{"compound": "cubic boron arsenide", "system": "arsenic monovacancy (V_As)", "method": "HSE06", "remark": "v_As(-1) can rearrange into a lower defect; another spin is within 0.1 eV", "μ_spin(q = -1) [μ_B]": 0}
{"compound": "MnTe (manganese telluride)", "space_group": "F-43m", "method": "HSE06", "calculated VBM–CBM gap [eV]": 2.79, "experimental value": "MnTe (zincblende, F-43m): band gap = 3.18 eV (film, 10 K)"}
{"compound": "La(Ru1−xPtx)2 (x = 0.25)", "space_group": "Fd-3m", "system": "chemically disordered alloy", "method": "r²SCAN", "average magnitude of the local Ru spin moment (atomic spheres) [μ_B]": 0.20}
{"compound": "Sr2AgAuO4", "space_group": "C2/m", "method": "r²SCAN", "E_above_hull [meV atom⁻¹]": 22, "atomization energy per atom [eV/atom]": 4.35, "mass density [g/cm^3]": 7.23, "formation energy per atom including spin-orbit coupling [eV/atom]": -1.708}
{"compound": "La4O4Se2S", "space_group": "Amm2", "method": "r²SCAN", "average second-order on-site IFC of La atoms [N/m]": 184, "average second-order on-site IFC of O atoms [N/m]": 130, "average second-order on-site IFC of Se atoms [N/m]": 94, "average second-order on-site IFC of S atoms [N/m]": 56}
{"compound": "FeGeAsO", "space_group": "Pmc21", "method": "r²SCAN", "ωp [eV]": 1.76, "√⟨v_F²⟩ [×10⁵ m/s]": 2.54, "electrical resistivity times electron MFP [×10⁻¹⁶ Ω m²]": 49.5, "smallest intraband plasma frequency [eV]": 1.35, "ħω_p (max) [eV]": 2.18, "ρ0λ along the best axis [×10⁻¹⁶ Ω m²]": 32.9}
{"compound": "Sr4SnSe5", "space_group": "I4", "method": "r²SCAN+rVV10 shifted to the HSE06 gap", "calculated excess of the optical onset over the energy gap [eV]": 0.05, "optical absorption edge at 10 μm⁻¹ (direct transitions only) [eV]": 2.53, "direct contribution to the absorption coefficient at 589 nm [per μm]": 0.00, "ideal solar cell efficiency for a 0.5 μm thick absorber with direct absorption only [%]": 11.7}
{"compound": "Rb3NpF7", "space_group": "Cm", "method": "HSE06", "calculated direct band gap [eV]": 4.26}
{"compound": "Cs2NaNpBr6", "space_group": "Fm-3m", "method": "HSE06", "calculated VBM–CBM gap [eV]": 3.74}
{"compound": "CuBSSe", "space_group": "Cc", "system": "+1.6% biaxial strain in the (100) plane", "method": "TASK", "median optical transition energy E_med [eV]": 6.375}
{"compound": "PtFe", "space_group": "R-3m", "method": "PBEsol", "DOS within ~0.2 eV of EF [states/eV per atom]": 0.765, "Fermi velocity averaged over the Fermi surface [10⁵ m/s]": 4.457, "spin polarization around the Fermi energy [%]": -48.94, "maximum local spin moment [μ_B]": 2.828, "experimental value": "PtFe (CuAuI type, P4/mmm): ordered moment = 2.8 μB (for Fe, 300 K, ordered, moment parallel to c, neutron diffraction)"}
{"compound": "La2HfTiO4N2", "space_group": "Pc", "method": "r²SCAN", "formation enthalpy [eV/atom]": -3.04}